Computed values

Pt5InP(100) surface [P4/mmm], a half-occupied layer of Pt2In termination above Pt3P; r2SCAN; outward relaxation of surface Pt atoms relative to the slab center -0.26 Å; outward relaxation of surface In atoms relative to the slab center -0.12 Å
Ba4InIr3O12(110) surface [C2/m], a half-occupied layer of In termination above Ba, O, 2 O, BaO and 2 O; r2SCAN; outward relaxation of surface In atoms relative to the slab center 0.17 Å
beta-arsenic telluride(01-111) surface, Te termination above As; r2SCAN+rVV10; outward relaxation of surface Te atoms relative to the slab center -0.01 Å
gallium nitride (GaN), (10-10)-oriented surface, GaN termination above GaN; r2SCAN; outward relaxation of surface Ga atoms relative to the slab center -0.27 Å; outward relaxation of surface N atoms relative to the slab center -0.03 Å
V3Al2C(110) surface [P4132], 2 V termination above 2 Al; r2SCAN; outward relaxation of surface V atoms relative to the slab center -0.22 Å
Mg2Sn3O8(11-20) surface [P63mc], O termination above a half-occupied layer of Sn2O2 and Mg2SnO4; r2SCAN; outward relaxation of surface O atoms relative to the slab center -0.01 Å
MgZrN2(001) surface [I41/amd], N termination above MgZr; r2SCAN; outward relaxation of surface N atoms relative to the slab center -0.01 Å
β-BaZn2As2(001) surface, a half-occupied layer of Ba termination above As; r2SCAN; outward relaxation of surface Ba atoms relative to the slab center -0.66 Å